DFT results

1. orthorhombic lanthanum scandium silicide LaScSi3 (Cmcm): DFT-r2SCAN plasma frequency 3.13 eV, rms Fermi velocity 4.33 ×10⁵ m/s, resistivity times mean free path 23.8 ×10⁻¹⁶ Ω m², lowest plasma frequency 2.48 eV, highest plasma frequency 4.02 eV, resistivity times mean free path along best axis 15.2 ×10⁻¹⁶ Ω m²
2. tetragonal Rh2CeB2C (I4/mmm): DFT-r2SCAN plasma frequency 1.96 eV, rms Fermi velocity 2.67 ×10⁵ m/s, resistivity times mean free path 41.2 ×10⁻¹⁶ Ω m², lowest plasma frequency 1.85 eV, highest plasma frequency 2.01 eV, resistivity times mean free path along best axis 39.6 ×10⁻¹⁶ Ω m²
3. monoclinic nickel manganese nitride NiMn2N2 (C2/m): DFT-r2SCAN plasma frequency 1.87 eV, rms Fermi velocity 1.66 ×10⁵ m/s, resistivity times mean free path 25.6 ×10⁻¹⁶ Ω m², lowest plasma frequency 1.42 eV, highest plasma frequency 2.43 eV, resistivity times mean free path along best axis 16.0 ×10⁻¹⁶ Ω m²
4. monoclinic intermetallic La8RuIr2Pt (P2/m): DFT-r2SCAN plasma frequency 2.47 eV, rms Fermi velocity 3.09 ×10⁵ m/s, resistivity times mean free path 26.6 ×10⁻¹⁶ Ω m², lowest plasma frequency 2.37 eV, highest plasma frequency 2.61 eV, resistivity times mean free path along best axis 24.4 ×10⁻¹⁶ Ω m²
5. tetragonal silver gold oxide Ag4AuO4 (I4/m): DFT-r2SCAN plasma frequency 2.42 eV, rms Fermi velocity 2.60 ×10⁵ m/s, resistivity times mean free path 23.2 ×10⁻¹⁶ Ω m², lowest plasma frequency 1.42 eV, highest plasma frequency 3.67 eV, resistivity times mean free path along best axis 10.6 ×10⁻¹⁶ Ω m²
6. Mg5Ga4Sn (P4/mmm): DFT-r2SCAN plasma frequency 9.07 eV, rms Fermi velocity 13.3 ×10⁵ m/s, resistivity times mean free path 8.41 ×10⁻¹⁶ Ω m², lowest plasma frequency 7.79 eV, highest plasma frequency 9.65 eV, resistivity times mean free path along best axis 7.69 ×10⁻¹⁶ Ω m²
7. Sc3PtAg2 (Cmmm): DFT-r2SCAN plasma frequency 4.32 eV, rms Fermi velocity 4.62 ×10⁵ m/s, resistivity times mean free path 12.9 ×10⁻¹⁶ Ω m², lowest plasma frequency 3.98 eV, highest plasma frequency 4.60 eV, resistivity times mean free path along best axis 11.3 ×10⁻¹⁶ Ω m²
8. orthorhombic intermetallic La2Au3Ga (Imm2): DFT-r2SCAN plasma frequency 3.61 eV, rms Fermi velocity 4.24 ×10⁵ m/s, resistivity times mean free path 16.7 ×10⁻¹⁶ Ω m², lowest plasma frequency 3.44 eV, highest plasma frequency 3.89 eV, resistivity times mean free path along best axis 14.5 ×10⁻¹⁶ Ω m²
9. rhombohedral europium neptunium phosphide EuNpP2 (R-3m): DFT-r2SCAN plasma frequency 1.74 eV, rms Fermi velocity 1.51 ×10⁵ m/s, resistivity times mean free path 29.2 ×10⁻¹⁶ Ω m², lowest plasma frequency 1.20 eV, highest plasma frequency 1.96 eV, resistivity times mean free path along best axis 24.4 ×10⁻¹⁶ Ω m²
10. LaTiNbGe2 (I-4m2): DFT-r2SCAN plasma frequency 1.90 eV, rms Fermi velocity 2.19 ×10⁵ m/s, resistivity times mean free path 32.4 ×10⁻¹⁶ Ω m², lowest plasma frequency 1.78 eV, highest plasma frequency 1.96 eV, resistivity times mean free path along best axis 30.7 ×10⁻¹⁶ Ω m²
11. orthorhombic intermetallic TaZnAl4 (Pmmm): DFT-r2SCAN plasma frequency 5.64 eV, rms Fermi velocity 7.99 ×10⁵ m/s, resistivity times mean free path 13.3 ×10⁻¹⁶ Ω m², lowest plasma frequency 3.47 eV, highest plasma frequency 7.90 eV, resistivity times mean free path along best axis 7.06 ×10⁻¹⁶ Ω m²
12. MoCo5 (P-62m): DFT-r2SCAN plasma frequency 3.90 eV, rms Fermi velocity 2.67 ×10⁵ m/s, resistivity times mean free path 9.39 ×10⁻¹⁶ Ω m², lowest plasma frequency 3.69 eV, highest plasma frequency 4.28 eV, resistivity times mean free path along best axis 7.27 ×10⁻¹⁶ Ω m²
13. tetragonal intermetallic Mg2Pt9Ga (P4/mmm): DFT-r2SCAN plasma frequency 5.11 eV, rms Fermi velocity 4.36 ×10⁵ m/s, resistivity times mean free path 9.02 ×10⁻¹⁶ Ω m², lowest plasma frequency 4.47 eV, highest plasma frequency 5.41 eV, resistivity times mean free path along best axis 8.03 ×10⁻¹⁶ Ω m²
14. orthorhombic intermetallic Cu2GaAl2 (Pmmn): DFT-r2SCAN plasma frequency 5.91 eV, rms Fermi velocity 10.7 ×10⁵ m/s, resistivity times mean free path 16.2 ×10⁻¹⁶ Ω m², lowest plasma frequency 4.51 eV, highest plasma frequency 6.53 eV, resistivity times mean free path along best axis 13.5 ×10⁻¹⁶ Ω m²
15. hexagonal intermetallic SrZnSn (P6_3/mmc): DFT-r2SCAN plasma frequency 1.21 eV, rms Fermi velocity 3.33 ×10⁵ m/s, resistivity times mean free path 151 ×10⁻¹⁶ Ω m², lowest plasma frequency 0.82 eV, highest plasma frequency 1.36 eV, resistivity times mean free path along best axis 133 ×10⁻¹⁶ Ω m²
16. Sr4PdAg2 (C2/m): DFT-r2SCAN plasma frequency 2.93 eV, rms Fermi velocity 5.25 ×10⁵ m/s, resistivity times mean free path 32.0 ×10⁻¹⁶ Ω m², lowest plasma frequency 2.51 eV, highest plasma frequency 3.17 eV, resistivity times mean free path along best axis 28.3 ×10⁻¹⁶ Ω m²
17. tetragonal lanthanum rhodium tin phosphide LaRh5SnP2 (P4/mmm): DFT-r2SCAN plasma frequency 3.96 eV, rms Fermi velocity 5.27 ×10⁵ m/s, resistivity times mean free path 17.2 ×10⁻¹⁶ Ω m², lowest plasma frequency 3.31 eV, highest plasma frequency 5.02 eV, resistivity times mean free path along best axis 11.5 ×10⁻¹⁶ Ω m²
18. tetragonal lanthanum magnesium gold silicide LaMgAuSi2 (I-4m2): DFT-r2SCAN plasma frequency 2.97 eV, rms Fermi velocity 5.14 ×10⁵ m/s, resistivity times mean free path 31.7 ×10⁻¹⁶ Ω m², lowest plasma frequency 2.80 eV, highest plasma frequency 3.05 eV, resistivity times mean free path along best axis 31.0 ×10⁻¹⁶ Ω m²
19. Mg8NiRh2 (C2/m): DFT-r2SCAN plasma frequency 4.55 eV, rms Fermi velocity 6.24 ×10⁵ m/s, resistivity times mean free path 15.5 ×10⁻¹⁶ Ω m², lowest plasma frequency 4.13 eV, highest plasma frequency 4.77 eV, resistivity times mean free path along best axis 14.3 ×10⁻¹⁶ Ω m²
20. monoclinic PdNi3ZrHf2As4 (Pm): DFT-r2SCAN plasma frequency 0.98 eV, rms Fermi velocity 2.17 ×10⁵ m/s, resistivity times mean free path 118 ×10⁻¹⁶ Ω m², lowest plasma frequency 0.70 eV, highest plasma frequency 1.17 eV, resistivity times mean free path along best axis 78.3 ×10⁻¹⁶ Ω m²
21. tetragonal sodium rhodium phosphide Na2RhP2 (P4/mbm): DFT-r2SCAN plasma frequency 3.55 eV, rms Fermi velocity 6.04 ×10⁵ m/s, resistivity times mean free path 24.0 ×10⁻¹⁶ Ω m², lowest plasma frequency 2.32 eV, highest plasma frequency 4.03 eV, resistivity times mean free path along best axis 19.0 ×10⁻¹⁶ Ω m²
22. tetragonal intermetallic Y2RuAg2 (I4/mmm): DFT-r2SCAN plasma frequency 3.65 eV, rms Fermi velocity 5.19 ×10⁵ m/s, resistivity times mean free path 20.8 ×10⁻¹⁶ Ω m², lowest plasma frequency 3.34 eV, highest plasma frequency 4.20 eV, resistivity times mean free path along best axis 19.3 ×10⁻¹⁶ Ω m²
23. trigonal intermetallic V2Mn4Al3 (P-3m1): DFT-r2SCAN plasma frequency 1.71 eV, rms Fermi velocity 1.85 ×10⁵ m/s, resistivity times mean free path 35.0 ×10⁻¹⁶ Ω m², lowest plasma frequency 1.00 eV, highest plasma frequency 1.97 eV, resistivity times mean free path along best axis 27.0 ×10⁻¹⁶ Ω m²
24. orthorhombic intermetallic Y6AgZn5 (Cmmm): DFT-r2SCAN plasma frequency 3.42 eV, rms Fermi velocity 3.52 ×10⁵ m/s, resistivity times mean free path 15.7 ×10⁻¹⁶ Ω m², lowest plasma frequency 3.15 eV, highest plasma frequency 3.62 eV, resistivity times mean free path along best axis 14.5 ×10⁻¹⁶ Ω m²